RbMnF4·H2O (C2/c)
functional: r2SCAN+U
E_above_hull: 0.0 meV per atom
theoretical density: 3.41 g/cc